## Y3Ag3Ga8 (space group Immm), neutral Ag vacancy defect (Vac_{Ag}), Wyck. 4h, x/a = 0, y/b = 0.2, z/c = 0.5, Ag-rich chemical potentials
r2SCAN results
formation enthalpy: 0.37 eV

## cubic perovskite EuPdH3
r2SCAN results
interband part of Im ε(ω) at a photon energy of 3 eV: 4.1
interband part of Im ε(ω) at a photon energy of 5 eV: 4.3

## AgBiP2Se6 (space group R-3)
AMSET (on r2SCAN's bands) results
μn (photodiode): 9.4 cm2/V·s
photodiode hole mobility μh: 4.1 cm2/V·s

## Fe13Si3 (space group Pm-3m)
r2SCAN results
calculated density: 7.42 g/cc
formation energy with respect to competing phases: 17 meV per atom
cohesive energy per atom: 4.82 eV atom⁻¹
electronic density of states at the Fermi level N(EF): 0.71 per eV per atom

## hcp Ir, (11-20) biaxial strain, ε = +3.6%
r2SCAN results
mean density of states in a window of roughly ±0.2 eV centred on EF: 1.250 states/eV per atom
mean carrier speed at the Fermi energy: 5.197 10⁵ m/s
strain energy Es: 76.26 meV per atom
average in-plane stress (tensile positive): 22.43 GPa

## AgHg2InS4 (space group I-42m)
r2SCAN+rVV10 results
density-of-states mass of conduction electrons: 0.054 m₀
CB effective density of states at 300 K: 3.1e+17 cm⁻³
energy of the next conduction band above the lowest one: 3.03 eV
hole eff. mass: 0.67 m₀
effective hole mass for density of states calculations: 0.84 m₀
effective density of states in the valence band at 300 K: 1.9e+19 cm⁻³

## LaAu2GaAl (space group I-4m2)
r2SCAN results
calculated energy band gap: 0.00 eV

## Al4Ni3Ag (space group P-4m2), uniaxial strain ∥ [001]: +1.6%
r2SCAN results
average lateral strain: -0.421 %

## BaYb2O4 (space group Pnma)
r2SCAN results
formation energy per atom: -3.29 eV atom⁻¹

## Y2Mn2C3 (space group C2/m)
r2SCAN results
color coordinate L*: 72
color coordinate a*: 4
b* coordinate in CIELAB colour space: 2
C*: 5

## Sr2Rh4InSn3 (space group P-4m2)
r2SCAN results
DOS at the Fermi level: 0.49 per eV per atom

## VW3Cr4 (space group P4/mmm)
r2SCAN results
unscreened Drude ħω_p: 5.12 eV
lowest principal unscreened plasma frequency: 4.77 eV
fraction of incident sunlight absorbed by an opaque specimen: 39 %
T_vis of a 10 nm film: 12 %
width of the photon-energy range with hyperbolic dispersion: 0.00 eV
mean imaginary part of the interband dielectric function from 800 to 2500 nm: 31

## MgZr2Pt (space group P4mm)
r2SCAN results
reflectivity for light of wavelength 450 nm: 58 %
reflectivity for light of wavelength 550 nm: 59 %
reflectivity for light of wavelength 633 nm: 60 %
reflectivity for light of wavelength 650 nm: 60 %

## fcc Co
LDA results
Debye temperature from elastic constants: 553.8 K
measured: Debye temperature = 410 K (cubic)

## SrRh2As2 (space group I4/mmm)
r2SCAN results
elastic tensor component C33: 95.16 GPa
elastic tensor component C44: 22.58 GPa
ν_VRH: 0.325
speed of sound (longitudinal, polycrystalline): 4.215 km s⁻¹
polycrystalline transverse sound velocity: 2.148 km s⁻¹
Debye temperature from elastic constants: 264.2 K

## Sn3O2 (space group C222_1)
r2SCAN+rVV10 results
magnetic moment: 0.00 Bohr magnetons per atom

## Pd5PtAg4 (space group P4/mmm)
r2SCAN results
magnetization: 0.068 T
spin polarization at EF: -32 %

## Cu6ZnAl5 (space group Immm)
r2SCAN results
11 component of the elastic stiffness tensor in Voigt notation: 244 GPa
12 component of the elastic stiffness tensor in Voigt notation: 133 GPa
13 component of the elastic stiffness tensor in Voigt notation: 34.9 GPa
22 component of the elastic stiffness tensor in Voigt notation: 138 GPa
23 component of the elastic stiffness tensor in Voigt notation: 129 GPa
33 component of the elastic stiffness tensor in Voigt notation: 249 GPa

## V2Te9 (space group C2/c)
r2SCAN+rVV10 results
per-atom electron population of the occupied V(3d) states: 3.9
mean energy of the filled vanadium 3d states measured from the valence band edge: -1.41 eV
per-atom electron population of the occupied Te(5s) states: 1.9
mean energy of the filled tellurium 5s states measured from the valence band edge: -11.13 eV
per-atom electron population of the occupied Te(5p) states: 4.1
mean energy of the filled tellurium 5p states measured from the valence band edge: -2.83 eV

## Ca6Mg2O (space group Fm-3m)
r2SCAN results
calculated density: 1.89 g/cc
formation energy with respect to competing phases: 68 meV per atom
cohesive energy per atom: 2.78 eV atom⁻¹
electronic density of states at the Fermi level N(EF): 0.87 per eV per atom

## MgCd2PClI2 (space group Pm)
HSE06 results
remark: doubtful
hole eff. mass (directional harmonic avg.): 0.469 m₀

## chalcopyrite CuInS2 (space group I-42d), N on S's site, in the growth that favours it most
r2SCAN with HSE06 band edges results
remark: further charges may be stable
formation energy (charge -1, Fermi level at VBM): 3.16 eV

## ordered Mg0.25Cd0.75Te (space group P3m1)
LDA results
calculated energy band gap: 0.74 eV

## SrHf(BO3)2 (space group R-3)
a fit to the RPA's screening (on r2SCAN's bands) results
inverse screening radius: 1.43 Å⁻¹

## LaNbO4 (space group I4_1/a), La vacancy defect (Vac_{La})
r2SCAN with HSE06 band edges results
remark: further charges may be stable
emission FWHM at 300 K for electron capture in charge state -2: 0.66 eV

## CsHIF7 (space group P-1)
r2SCAN shifted to the HSE06 gap results
long-wavelength refractive index: 1.55
electronic dielectric constant: 2.40
n at 589 nm: 1.57
long-wavelength birefringence: 0.073
Δn(589 nm): 0.076
Abbe number Vd: 45

## 1L-SiH/1L-phosphorene
HSE06 with r2SCAN's spin-orbit shift results
calculated bandgap of phosphorene: 1.55 eV
calculated bandgap of SiH: 2.91 eV

## Sr2InMoO6 (space group P2_1/c)
r2SCAN+U results
Vzz(Sr): -4.95 ×10²¹ V/m²
η of the EFG at Sr: 0.33
unsigned quadrupole coupling constant (QCC) of Sr: 36.5 MHz
position of the highest-frequency peak in the strontium NQR spectrum: 6.03 MHz
Vzz(In): 7.37 ×10²¹ V/m²
η of the EFG at In: 0.23

## HgZnSn2As4 (space group I-4)
r2SCAN+rVV10 results
K0: 61 GPa

## CuFeSe2 (space group P-42m)
r2SCAN and PBEsol+U results
largest longitudinal piezoelectric stress constant: 0.15 C/m2
max. longitudinal piezo coefficient d: 3.1 pC/N
highest shear-mode piezoelectric charge coefficient: 9.7 pC/N
hydrostatic charge coefficient dh (absolute value): 0.0 pC/N
maximum longitudinal piezoelectric voltage coefficient: 18.7 mV m/N
highest electromechanical coupling constant K² (thickness mode): 0.2 %

## YNiCu11 (space group C2/m)
r2SCAN results
remark: metallic, and in good metals electrons carry most of the heat
B/G: 2.74
longitudinal acoustic velocity: 5.01 km s⁻¹
transverse sound velocity: 2.48 km s⁻¹
mean sound velocity vm: 2.79 km s⁻¹
Debye temperature (ΘD): 355 K
minimum lattice thermal conductivity: 1.0 W/(m·K)

## a-Cu44Zr29Ni16B11
r2SCAN results
remark: a learned potential made the glass
ρ (Kubo-Greenwood, 300 K): 181 μΩ cm